Calculated properties

Compound, Symmetry, Method, Remark, Mean electron effective mass [electron masses]
SrCaV2O7, C2, DFT (PBEsol), doubtful, 2.21